Simulation summary

According to PET-MAD-S 1.6 (machine-learned potential), half-Heusler MgCuSb has a conventional cell volume (Z = 4) of 236.1 Å³.

At the GGA-PBEsol level, Y₂Co₃RuP₄ in C222 shows a cell volume of 276.0 Å³ and a number of atoms in the cell of 20.

According to PBE+D3(BJ), As₂STe₂ in R3m has a unit cell volume (hexagonal axes, Z = 3) of 360.7 Å³.

According to HSE12s, Hf2ZrPt3Ni3Zn3 in Imm2 has a cell volume (Z = 2) of 365.9 Å³.

According to r2SCAN+rVV10, BP in P-6m2 has a volume of the unit cell of 65.18 Å³, a number of atoms in the cell of 4 and a volume per atom of 16.29 Å³.

According to GGA-PBEsol, HfPdNiGa in F4̄3m has a conventional cell volume (16 atoms) of 236.3 Å³ and a volume per atom of 14.77 Å³.

At the GGA-PBEsol level, InAuAgSn in P3m1 shows a unit cell volume of 88.40 Å³ and a number of atoms in the cell of 4.

According to r²SCAN, ZnSc₃InGa₄TiO₁₅ in P2₁ has a conventional cell volume of 543.5 Å³ and a number of atoms in the cell of 50.

At the r2SCAN+rVV10 level, LaNiO3 in C2/m shows a cell volume V of 477.6 Å³ and a number of formula units Z of 8.

At the r²SCAN level, MgGaScSe₂Te₂ in C2 shows a volume of the unit cell of 435.8 Å³ and a number of atoms in the cell of 14.

According to r2SCAN+D4, YBiTe₃ in P2₁/m has a unit cell volume of 356.1 Å³ and a number of formula units Z of 2.

According to GGA-PBE, VCoSi in F-43m has a volume of the conventional unit cell (Z = 4) of 159.0 Å³ and a volume per atom of 13.25 Å³.

According to LDA, GeSc2Te4 in I-4m2 has a unit cell volume of 386.6 Å³ and a number of formula units Z of 2.

According to revPBE, WHfSi in I4mm has a unit cell volume (Z = 2) of 102.9 Å³.

At the r2SCAN+rVV10 level, rock-salt EuTe in Fm3̄m shows a cell volume V of 275.4 Å³ and a number of atoms in the cell of 8.

At the LDA level, zinc-blende GaN in F4̄3m shows a unit-cell volume of 89.28 Å³, a number of atoms in the cell of 8 and a volume per atom of 11.16 Å³.

At the HSE level, Bi₂O₂Te in I4/mmm shows a unit-cell volume of 200.5 Å³ and a number of formula units Z of 2.

At the AM05 level, AlGaSnBi₂ in I4̄m2 shows a conventional cell volume of 258.2 Å³, a number of formula units Z of 2 and a volume per atom of 25.82 Å³.

According to r²SCAN, MgB2Si2 in Pnnm has a cell volume V of 137.3 Å³ and a number of atoms in the cell of 10.

At the r2SCAN+rVV10 level, TlTaOCl₄ in C2 shows a volume of the unit cell of 331.0 Å³ and a number of atoms in the cell of 14.

According to HSE06+D3, La₂H₄BrCl in P2/m has a unit cell volume (Z = 2) of 289.6 Å³.

At the MS-B86bl level, Al₂Te₃ in I4₁md shows a unit-cell volume (Z = 4) of 747.0 Å³ and a volume per atom of 37.35 Å³.

According to r2SCAN+rVV10, BaCu₂SnSe₄ in Ama2 has a conventional cell volume of 835.5 Å³, a number of formula units Z of 4 and a volume per atom of 26.11 Å³.

At the GGA-PBE level, Ba₂ZrTiO₆ in P4mm shows a volume of the conventional unit cell (10 atoms) of 142.1 Å³.